Simulation summary

PET-OMat-S+D3(BJ) (machine-learned potential) predicts that CsGaS$_2$-mC16 (C2/c) has a cell volume V of 490.3 Å³ and a number of formula units Z of 4.
r2SCAN-L predicts that cadmium tin nitride (CdSnN$_2$) (I$\bar{4}$2d) has a cell volume (Z = 4) of 253.5 Å³ and a volume per atom of 15.84 Å³.
SevenNet-l3i5 (machine-learned potential) predicts that TaNb2C3 (P-6m2) has a conventional cell volume of 160.2 Å³, a number of atoms in the cell of 12 and a volume per atom of 13.35 Å³.
r²SCAN predicts that 2H-LiNbS$_2$ has a conventional cell volume (Z = 2) of 126.9 Å³ and a volume per atom of 15.86 Å³.
r²SCAN gives RuCrP$_2$ (Pmc2$_1$) a unit cell volume (Z = 2) of 101.0 Å³ and a volume per atom of 12.63 Å³.
r²SCAN gives Y3InN2 (P63/mmc) a cell volume of 227.4 Å³ and a number of formula units Z of 2.
r²SCAN predicts that palladium phosphide sulfide (PdPS) (C2/c) has a conventional cell volume (Z = 8) of 450.7 Å³ and a volume per atom of 18.78 Å³.
r²SCAN predicts that BaAg$_2$AlSe$_4$ (I222) has a unit cell volume (16 atoms) of 415.5 Å³.
r²SCAN gives Ti$_4$TaAl$_3$ (P4/mmm) a unit cell volume (Z = 1) of 130.9 Å³.
r²SCAN predicts that Tl$_2$PdCl$_6$ (Fm$\bar{3}$m) has a volume of the conventional unit cell (36 atoms) of 946.1 Å³.
r2SCAN+rVV10 predicts that RbLiTe (P4/nmm) has a cell volume V of 190.9 Å³ and a number of formula units Z of 2.
GGA-PBEsol gives Zr$_2$VSb (P4/mmm) a unit cell volume (Z = 1) of 77.66 Å³.
r²SCAN predicts that Ba$_2$ZnIn (I4/mmm) has a unit cell volume (Z = 2) of 293.5 Å³.
PBE+U gives MgCo$_2$Zn$_7$O$_{10}$ (P3m1) a cell volume (20 atoms) of 247.4 Å³.
r²SCAN predicts that Fe$_3$Co$_4$Ge (Im$\bar{3}$m) has a unit cell volume of 185.1 Å³ and a number of atoms in the cell of 16.
GGA-PBEsol predicts that MgAl$_2$TiN$_4$ (P$\bar{6}$m2) has a conventional cell volume (8 atoms) of 86.52 Å³.